| formula | space group | method | remark | result |
|---|---|---|---|---|
| Cu2UO2(PO4)2 | C2/m | DFT (r2SCAN) | has imaginary modes | largest imaginary phonon frequency -21 cm^-1; maximum phonon wavenumber 1223 cm^-1; highest Γ-point LO phonon wavenumber 1195 cm^-1 |
| Cl6MgPbRb2 | Fm-3m, cubic | r2SCAN+rVV10 | - | principal component of the electric field gradient at the rubidium site 0.00 ×10²¹ V/m²; principal component of the electric field gradient at the lead site 0.00 ×10²¹ V/m²; principal component of the electric field gradient at the magnesium site 0.00 ×10²¹ V/m²; principal component of the electric field gradient at the chlorine site 7.35 ×10²¹ V/m²; chlorine electric field gradient (EFG) asymmetry parameter 0.00; absolute value of the nuclear quadrupole coupling constant of chlorine 14.5 MHz |